Compound; Space group; Theory; Theoretical electronic band gap [eV]
Cs₂SiF₆; Fm-3m; hybrid DFT (HSE06); 9.09